{"formula": "NbTaZnSr3O9", "sg": "#156", "xc": "HSE06", "remark": "doubtful: the cell and its end members may not have kept one structure", "E_mix (ref. Sr3ZnTa2O9 and Sr3ZnNb2O9, both P-3m1) [meV atom⁻¹]": -0.312}